Mg₆Bi₂PN [Fm3̄m] by r2SCAN => unit-cell volume (Z = 4) 797.6 Å³, volume per atom 19.94 Å³
Na₂ScBr₄F [P4/mmm] by r²SCAN+rVV10 => unit-cell volume (8 atoms) 215.4 Å³
Zn(NO₃)₂ (zinc nitrate) [R3̄] by HSE06+D3 => unit-cell volume (hexagonal axes) 307.3 Å³, number of formula units Z 3, volume per atom 11.38 Å³
LiAlCl₄ (lithium tetrachloroaluminate) [P4̄2c] by PET-OMat-S (machine-learned potential) => unit-cell volume (Z = 2) 342.8 Å³
In₃PSb₂ [I4̄m2] by SevenNet-0 (machine-learned potential) => unit-cell volume 395.6 Å³, number of atoms in the cell 12
Li₄SrN₂ [I4₁/amd] by PET-OMAD-S (machine-learned potential) => unit-cell volume 382.2 Å³, number of atoms in the cell 28
Pb₂MgSnS₄ [Pmm2] by PBEsol => unit-cell volume 186.1 Å³, number of formula units Z 1
TaCd8Zn7Si16P32 [I-4] by r2SCAN => unit-cell volume 2580 Å³, number of atoms in the cell 128
Mg₂Hg₂S₃Se [Cmm2] by PBEsol => unit-cell volume 396.2 Å³, number of formula units Z 2, volume per atom 24.76 Å³
Pd5As3 [Pbam] by r²SCAN+rVV10 => unit-cell volume (Z = 2) 255.8 Å³
MgPd2As [Cmcm] by r2SCAN => unit-cell volume 262.0 Å³, number of atoms in the cell 16, volume per atom 16.38 Å³
rock-salt cadmium oxide by SCAN => unit-cell volume 104.9 Å³, number of formula units Z 4, volume per atom 13.12 Å³
Pt2CdCoO4 [P2/m] by MACE-MPA-0 (machine-learned potential) => unit-cell volume 99.48 Å³, number of formula units Z 1
As₂Se₅ (arsenic pentaselenide) [Fdd2] by rev-vdW-DF2 (remark: doubtful: it relaxed to a cell whose proportions differ from the given one's by over 8%) => unit-cell volume (56 atoms) 1673 Å³
Cs₂CrBrCl₅ [Fmm2] by r²SCAN+U+rVV10 => unit-cell volume 1046 Å³, number of atoms in the cell 36, volume per atom 29.06 Å³
CaPbF₄ [P4/nmm] by PET-MAD-S 1.6+D3(BJ) (machine-learned potential) => unit-cell volume 183.3 Å³, number of atoms in the cell 12
SnGe₂O₆ [Pbcn] by r2SCAN => unit-cell volume 359.3 Å³, number of atoms in the cell 36
HfRhAgSn [F-43m] by HSE06 => unit-cell volume (Z = 4) 285.2 Å³
WCrPt₆ [P4/mmm] by r2SCAN => unit-cell volume (8 atoms) 121.2 Å³, volume per atom 15.15 Å³
ordered MnAlSi₀.₂₅Ge₀.₇₅ [I4mm] by PBEsol => unit-cell volume (24 atoms) 340.3 Å³
SnWO₃F₂ [P1] by r2SCAN => unit-cell volume 109.4 Å³, number of atoms in the cell 7
La₃Bi₂Te [Immm] by PET-OMAD-S (machine-learned potential) => unit-cell volume 418.0 Å³, number of atoms in the cell 12
MnFeAlSi [I4̄m2] by r2SCAN => unit-cell volume 98.80 Å³, number of atoms in the cell 8
ZrTaNbN₃ [C2/m] by PET-MAD-S 1.6 (machine-learned potential) => unit-cell volume 270.4 Å³, number of formula units Z 4
NaSbS₂ (sodium antimony disulfide) [R3] by r2SCAN => unit-cell volume (hexagonal axes) 1002 Å³, number of atoms in the cell 36
TiCo₂Zn₃ [Cmmm] by PBEsol => unit-cell volume 150.2 Å³, number of atoms in the cell 12
Mg₂CuGaTe₄ [I4̄2m] by BEEF-vdW => unit-cell volume 510.9 Å³, number of formula units Z 2
orthorhombic sodium tetrafluoroborate by PBE0 => unit-cell volume (24 atoms) 295.4 Å³
Ba2LaSbO6 [Fm-3m] by optB88-vdW => unit-cell volume 658.0 Å³, number of atoms in the cell 40, volume per atom 16.45 Å³
HfGa₂Al [I4/mmm] by HSE06 => unit-cell volume 135.4 Å³, number of formula units Z 2
CsMo₆S₁₂ [P1̄] by r2SCAN => unit-cell volume 493.1 Å³, number of atoms in the cell 19, volume per atom 25.95 Å³
Ni₅Si [P4/mmm] by r2SCAN => unit-cell volume 125.6 Å³, number of atoms in the cell 12, volume per atom 10.47 Å³